Zr5BP3 in P63/mcm, hexagonal was studied in a learned potential, quasi-harmonic to first order, at constant pressure, on a structure that the potential relaxed and DFT didn't, where its heat capacity at constant pressure at 300 K by a learned potential equals 198.0 J/(mol K). ZrAgAl in F-43m, cubic was studied in PET-OMAD, quasi-harmonic to first order, at constant pressure (on a structure that the potential relaxed and DFT didn't), where its heat capacity at constant pressure at 300 K by a learned potential equals 70.8 J/(mol K). SrTaN2 in R-3m was studied in a learned potential, quasi-harmonic to first order, at constant pressure, on a structure that the potential relaxed and DFT didn't, where its heat capacity at constant pressure at 300 K by a learned potential equals 82.8 J/(mol K). Within PET-MAD, quasi-harmonic to first order, at constant pressure (on a structure that the potential relaxed and DFT didn't), 2H-CuInO2 in P63/mmc, hexagonal is found to have a heat capacity at constant pressure at 300 K by a learned potential of 81.2 J/(mol K). LiMn2FeO6 in R3, rhombohedral was studied in PET-OMat, quasi-harmonic to first order, at constant pressure, on a structure that the potential relaxed and DFT didn't, where its heat capacity at constant pressure at 300 K by a learned potential equals 189 J/(mol K). Within a learned potential, quasi-harmonic to first order, at constant pressure, on a structure that the potential relaxed and DFT didn't, Nd3N2Se in P-3m1, trigonal is found to have a heat capacity at constant pressure at 300 K by a learned potential of 138.6 J/(mol K). Within a learned potential, quasi-harmonic to first order, at constant pressure, on a structure that the potential relaxed and DFT didn't, MgSn2F6 in P21/c, monoclinic is found to have a heat capacity at constant pressure at 300 K by a learned potential of 196.2 J/(mol K). Within a learned potential, quasi-harmonic to first order, at constant pressure, on a structure that the potential relaxed and DFT didn't, YPdSi in Pnma is found to have a heat capacity at constant pressure at 300 K by a learned potential of 71.1 J/(mol K). Within a learned potential, quasi-harmonic to first order, at constant pressure, on a structure that the potential relaxed and DFT didn't, ordered Sr0.5Ca0.5Tl3 in P4/mmm, tetragonal is found to have a heat capacity at constant pressure at 300 K by a learned potential of 104.8 J/(mol K). Within a learned potential, quasi-harmonic to first order, at constant pressure, on a structure that the potential relaxed and DFT didn't, Nb3Co2B6 in C2/m, monoclinic is found to have a heat capacity at constant pressure at 300 K by a learned potential of 192 J/(mol K). BeSi2As2 in I41/amd, tetragonal was studied in PET-OMAD, quasi-harmonic to first order, at constant pressure (on a structure that the potential relaxed and DFT didn't), where its heat capacity at constant pressure at 300 K by a learned potential equals 102.5 J/(mol K). Within a learned potential, quasi-harmonic to first order, at constant pressure, on a structure that the potential relaxed and DFT didn't, Ca4FeO5 in R-3m, rhombohedral is found to have a heat capacity at constant pressure at 300 K by a learned potential of 214 J/(mol K). Within a learned potential, quasi-harmonic to first order, at constant pressure, on a structure that the potential relaxed and DFT didn't, Sc3Zr3OsSn2 in P-62m is found to have a heat capacity at constant pressure at 300 K by a learned potential of 218.7 J/(mol K). Within a learned potential, quasi-harmonic to first order, at constant pressure, on a structure that the potential relaxed and DFT didn't, BaCu4Sb12 in Im-3, cubic is found to have a heat capacity at constant pressure at 300 K by a learned potential of 423 J/(mol K). La2Ru3Si5 in Ibam, orthorhombic was studied in a learned potential, quasi-harmonic to first order, at constant pressure, on a structure that the potential relaxed and DFT didn't, where its heat capacity at constant pressure at 300 K by a learned potential equals 227 J/(mol K). VCoB3 in Cmcm, orthorhombic was studied in a learned potential, quasi-harmonic to first order, at constant pressure, on a structure that the potential relaxed and DFT didn't, where its heat capacity at constant pressure at 300 K by a learned potential equals 80.5 J/(mol K). Within PET-OMat, quasi-harmonic to first order, at constant pressure, on a structure that the potential relaxed and DFT didn't, LuMgCo2B8 in Amm2, orthorhombic is found to have a heat capacity at constant pressure at 300 K by a learned potential of 199 J/(mol K). ZrCu2 in P6/mmm, hexagonal was studied in a learned potential, quasi-harmonic to first order, at constant pressure, on a structure that the potential relaxed and DFT didn't, where its heat capacity at constant pressure at 300 K by a learned potential equals 73.5 J/(mol K). Ba3TbHg3Tl in P4mm was studied in a learned potential, quasi-harmonic to first order, at constant pressure, on a structure that the potential relaxed and DFT didn't, where its heat capacity at constant pressure at 300 K by a learned potential equals 201.6 J/(mol K). Li2MnZr2Br12 in P-31m, trigonal was studied in a learned potential, quasi-harmonic to first order, at constant pressure, on a structure that the potential relaxed and DFT didn't, where its heat capacity at constant pressure at 300 K by a learned potential equals 425 J/(mol K). Within PET-OMAD, quasi-harmonic to first order, at constant pressure (on a structure that the potential relaxed and DFT didn't), antiperovskite Ni3ZnN is found to have a heat capacity at constant pressure at 300 K by a learned potential of 108.0 J/(mol K). Within a learned potential, quasi-harmonic to first order, at constant pressure, on a structure that the potential relaxed and DFT didn't, SrRu4Sb12 in Im-3 is found to have a heat capacity at constant pressure at 300 K by a learned potential of 411 J/(mol K). Within PET-OMAD, quasi-harmonic to first order, at constant pressure (on a structure that the potential relaxed and DFT didn't), YNiGe2 in Cmcm, orthorhombic is found to have a heat capacity at constant pressure at 300 K by a learned potential of 96.0 J/(mol K). Within a learned potential, quasi-harmonic to first order, at constant pressure, on a structure that the potential relaxed and DFT didn't, Tm2Hg4Zn3 in C2/m is found to have a heat capacity at constant pressure at 300 K by a learned potential of 227.7 J/(mol K). LaPd4Ge12 in Im-3, cubic was studied in a learned potential, quasi-harmonic to first order, at constant pressure, on a structure that the potential relaxed and DFT didn't, where its heat capacity at constant pressure at 300 K by a learned potential equals 408 J/(mol K). Within PET-OMAD, quasi-harmonic to first order, at constant pressure (on a structure that the potential relaxed and DFT didn't), LiCaPt in P-62m, hexagonal is found to have a heat capacity at constant pressure at 300 K by a learned potential of 70.2 J/(mol K). Sr2Mn3O8 in C2/m, monoclinic was studied in PET-OMat, quasi-harmonic to first order, at constant pressure (on a structure that the potential relaxed and DFT didn't), where its heat capacity at constant pressure at 300 K by a learned potential equals 254 J/(mol K). Hf2Zr3Rh3N in P63/mcm, hexagonal was studied in a learned potential, quasi-harmonic to first order, at constant pressure, on a structure that the potential relaxed and DFT didn't, where its heat capacity at constant pressure at 300 K by a learned potential equals 211.5 J/(mol K). PaRe2 in I41/amd, tetragonal was studied in PET-OMat, quasi-harmonic to first order, at constant pressure (on a structure that the potential relaxed and DFT didn't), where its heat capacity at constant pressure at 300 K by a learned potential equals 73.2 J/(mol K). Within a learned potential, quasi-harmonic to first order, at constant pressure, on a structure that the potential relaxed and DFT didn't, HoPdPt4 in F-43m, cubic is found to have a heat capacity at constant pressure at 300 K by a learned potential of 148.2 J/(mol K). Within a learned potential, quasi-harmonic to first order, at constant pressure, on a structure that the potential relaxed and DFT didn't, Sr2Pd3Ag in P63/mmc, hexagonal is found to have a heat capacity at constant pressure at 300 K by a learned potential of 149.4 J/(mol K). Within a learned potential, quasi-harmonic to first order, at constant pressure, on a structure that the potential relaxed and DFT didn't, Pr2MgAu5Hg2 in R-3m, rhombohedral is found to have a heat capacity at constant pressure at 300 K by a learned potential of 254 J/(mol K).